First-principles data

K5Sb2Br [I4/mcm] / r²SCAN+rVV10 / unit-cell volume: 1177 Å³ / number of formula units Z: 4
KYO2 [R-3m] / PBE / cell volume V (hexagonal axes): 196.6 Å³ / number of formula units Z: 3
La3CuGe3 [Imm2] / r2SCAN / volume of the conventional unit cell: 349.9 Å³ / number of formula units Z: 2 / volume per atom: 25.00 Å³
CrOF2 [Cc] / r²SCAN+rVV10 / conventional cell volume: 168.8 Å³ / number of atoms in the cell: 16 / volume per atom: 10.55 Å³
ZnCd4Se2S3 [C2] / HSE06 / unit cell volume: 512.6 Å³ / number of formula units Z: 2
GeSc2S2Te2 [Imm2] / PET-MAD-S 1.6 (machine-learned potential) / conventional cell volume (14 atoms): 353.4 Å³
Cs2BeO2 [I4/mmm] / r2SCAN / volume of the conventional unit cell: 244.4 Å³ / number of formula units Z: 2
Sc6As3TeSe2 [C2/m] / r2SCAN / unit-cell volume: 512.3 Å³ / number of formula units Z: 2
TlOF [Pmmn] / r²SCAN+rVV10 / cell volume (Z = 2): 82.86 Å³
CsHo2Ag3Te5 [Cmcm] / r²SCAN+rVV10 / volume of the unit cell: 1348 Å³ / number of formula units Z: 4 / volume per atom: 30.64 Å³
Sb [Fm-3m] / PBEsol+D3 / cell volume: 101.7 Å³ / number of atoms in the cell: 4
CaLaNi2Si4 [Amm2] / OFR2 / volume of the unit cell (Z = 2): 274.1 Å³ / volume per atom: 17.13 Å³
TaWMo2P4 [Pmm2] / r2SCAN / cell volume V (8 atoms): 118.2 Å³ / volume per atom: 14.78 Å³
WNb5 [Cmmm] / PBEsol / conventional cell volume (Z = 2): 205.6 Å³
chalcopyrite ZnSnN2 / r2SCAN / unit cell volume (16 atoms): 215.7 Å³
P4Te3 [R-3m] / r2SCAN / cell volume (hexagonal axes, 21 atoms): 492.1 Å³
VWO5 [C2/c] / r2SCAN / cell volume (28 atoms): 398.1 Å³
AlSbO4 [P3121] / vdW-DF2 / conventional cell volume (Z = 3): 291.9 Å³ / volume per atom: 16.21 Å³
CdBAsO5 [P3_121] / PBEsol / volume of the unit cell: 268.2 Å³ / number of formula units Z: 3 / volume per atom: 11.18 Å³
HfPtCu [Cmcm] / r2SCAN / volume of the unit cell: 196.2 Å³ / number of atoms in the cell: 12
CrSbS3 [R-3] / r²SCAN+rVV10 / unit cell volume (hexagonal axes): 658.2 Å³ / number of formula units Z: 6
FeSi [P6/mmm] / LDA / volume of the conventional unit cell: 74.18 Å³ / number of atoms in the cell: 6
HgTe5 [Pmna] / PBEsol / volume of the unit cell (Z = 2): 371.3 Å³ / volume per atom: 30.94 Å³
TiTaNbC3 [I4mm] / PBE / cell volume V (12 atoms): 131.0 Å³